First-principles data

* rock-salt HfN in Fm-3m: HSE06 transverse speed of sound in a polycrystal 3.528 km/s, elastic Debye temperature 515.8 K [experimental value: Debye temperature 291 K (NaCl type, 298 K, diffraction, X-ray Debye-Waller factors)]
* non-crystalline Si-Sc-O-N (cation ratio Si:Sc = 90:10, N/(N+O) = 0.37): a learned potential density 2.686 g/cm³, number density 77.982 atoms/nm³, mean coordination of the cations 4.120
* Ba2OsBiO6 in R-3, +1.5% uniaxial strain along [1-100]: PBEsol (remark: not the ground state; doubtful: the gap is so narrow that the bands may be crossed or inverted) computed band gap 0.14 eV
* Ag2Au7Pd2 in Immm: r2SCAN unscreened plasma energy of free electrons 5.58 eV, least unscreened plasma energy over polarisations 5.11 eV, plasmonic quality −ε1/ε2 at 633 nm 0.42, sunlight absorbed by an opaque piece 34 %, daylight through a 10 nm film 29 %, width of hyperbolic range 0.00 eV